r2SCAN predicts that InCu5Ca (I-4m2) has a width of hyperbolic range of 0.00 eV and a mean interband ε2 from 800 to 2500 nm of 46. r2SCAN+rVV10 predicts that InSbS (Cm) (at 600 K) has a frequency below which heat is carried (50%) of 32 cm-1 and a frequency below which heat is carried (90%) of 74 cm-1.